Calculated properties

At the r²SCAN, harmonic level, Ti3Cu4Sn4 (space group I-42m) shows a lowest optical phonon at Γ (negative if imaginary) by r2SCAN of 59 cm⁻¹, a highest phonon at Γ without the LO shift by r2SCAN of 266 cm⁻¹, a lowest phonon among the waves that double the cell (negative if imaginary) by r2SCAN of 37 cm⁻¹, a most imaginary phonon (negative, or 0 if there is none) by r2SCAN of 0 cm⁻¹, a top of the phonon spectrum by r2SCAN of 267 cm⁻¹ and a mean phonon frequency by r2SCAN of 174 cm⁻¹.